## LaCo$_{2}$C$_{2}$ (No. 139)
r²SCAN results
energy above hull: 111 meV/atom
cohesive energy: 5.86 eV/atom
states at Fermi level: 0.42 per eV per atom
unenhanced Sommerfeld coefficient: 4.95 mJ/(mol K²)
density: 7.71 g/cm³

## LiNb2O5 (Cmcm)
r²SCAN results
vibrational entropy (50 K): 7.2 J/(mol K)
vibrational entropy (100 K): 31.2 J/(mol K)
vibrational entropy (200 K): 92.8 J/(mol K)
vibrational entropy (298 K): 147.2 J/(mol K)
vibrational entropy (600 K): 266.4 J/(mol K)
vibrational entropy (1000 K): 364.0 J/(mol K)

## Gd3CuO6 (P-1), element: Cu
harmonic phonons (r²SCAN+U, with PBEsol's Born charges) results
ratio of the lowest phonon gap's upper edge to its lower (1 if there is no gap) by r2SCAN+U: 1.02
zero-point energy by r2SCAN+U: 58.1 meV per atom
vibrational entropy at 298 K by r2SCAN+U: 221 J/(mol K)
harmonic heat capacity at 298 K by r2SCAN+U: 201 J/(mol K)
mean frequency of Cu's vibrations by r2SCAN+U: 273 cm⁻¹
mean force constant of Cu by r2SCAN+U: 372 N/m

## CoPt$_{6}$Cu (No. 225)
r²SCAN results
energy above hull: 9 meV/atom
cohesive energy: 5.47 eV/atom
states at Fermi level: 0.84 per eV per atom
unenhanced Sommerfeld coefficient: 15.76 mJ/(mol K²)
density: 18.57 g/cm³
formation energy with spin-orbit coupling: -0.094 eV/atom

## CrFe2Co (I-4m2)
PBEsol+DMFT results
electronic heat capacity coefficient γ: 23.644 mJ/(mol K²)

## ZrVCr (No. 74)
r²SCAN results
energy above hull: 66 meV/atom
cohesive energy: 4.55 eV/atom
states at Fermi level: 1.21 per eV per atom
unenhanced Sommerfeld coefficient: 8.58 mJ/(mol K²)
density: 6.52 g/cm³

## Sr$_{3}$Ir$_{4}$Ge$_{4}$ (No. 217)
r²SCAN results
energy above hull: 0.0 meV/atom
cohesive energy: 5.20 eV/atom
states at Fermi level: 0.62 per eV per atom
unenhanced Sommerfeld coefficient: 16.1 mJ/(mol K²)
density: 9.58 g/cm³
formation energy with spin-orbit coupling: -0.694 eV/atom

## LiBeSb (P63mc)
r²SCAN results
isochoric heat capacity (50 K): 12.9 J/(mol K)
isochoric heat capacity (100 K): 31.5 J/(mol K)
isochoric heat capacity (200 K): 54.3 J/(mol K)
isochoric heat capacity (298 K): 63.9 J/(mol K)
isochoric heat capacity (600 K): 71.7 J/(mol K)
isochoric heat capacity (1000 K): 73.8 J/(mol K)

## antiperovskite Sr$_{3}$SnO (No. 221)
PET-OMAD-S (machine-learned potential) results
mean linear thermal expansion coefficient at 300 K: 18.14 10⁻⁶/K
mean Grüneisen parameter at 300 K: 1.697
heat capacity at constant pressure at 300 K: 122.15 J/(mol K)
entropy at 298.15 K: 197.80 J/(mol K)

## Ba$_{2}$Fe$_{2}$Rh$_{2}$As$_{3}$P (No. 5)
PBEsol+DMFT results
electronic heat capacity coefficient γ: 16.37 mJ/(mol K²)

## ZrPtPb (F-43m)
PBEsol results
lowest optical phonon at the zone centre (negative if imaginary): 142.8 cm⁻¹
mean linear thermal expansion coefficient at 300 K: 7.720 10⁻⁶/K
mean Grüneisen parameter at 300 K: 1.744
heat capacity at constant pressure at 300 K: 72.93 J/(mol K)
entropy at 298.15 K: 115.65 J/(mol K)
mean electronic relative permittivity: 19.66

## CaLa$_{2}$In$_{3}$Te$_{6}$ (No. 12)
r²SCAN+rVV10 results
energy above hull: 139 meV/atom
cohesive energy: 3.94 eV/atom
states at Fermi level: 0.39 per eV per atom
unenhanced Sommerfeld coefficient: 11.2 mJ/(mol K²)
density: 5.73 g/cm³
formation energy with spin-orbit coupling: -1.135 eV/atom

## CoAuCu$_{3}$In (No. 156)
PBEsol+DMFT results
electronic heat capacity coefficient γ: 72.72 mJ/(mol K²)

## Mg5Sn2 (Ibam)
r²SCAN results
energy above hull: 85 meV/atom
cohesive energy: 2.29 eV/atom
states at Fermi level: 0.36 per eV per atom
unenhanced Sommerfeld coefficient: 5.95 mJ/(mol K²)
density: 3.69 g/cm³
formation energy with spin-orbit coupling: -0.138 eV/atom

## Ti2FeIr2AgAl2 (P-4m2)
r²SCAN results
energy above hull: 90 meV/atom
cohesive energy: 5.46 eV/atom
states at Fermi level: 0.44 per eV per atom
unenhanced Sommerfeld coefficient: 8.24 mJ/(mol K²)
density: 10.09 g/cm³
formation energy with spin-orbit coupling: -0.660 eV/atom

## Li$_{2}$NiRh$_{2}$O$_{6}$ (No. 12)
r²SCAN+U results
energy above hull: 60 meV/atom
states at Fermi level: 0.29 per eV per atom
unenhanced Sommerfeld coefficient: 7.6 mJ/(mol K²)
density: 5.67 g/cm³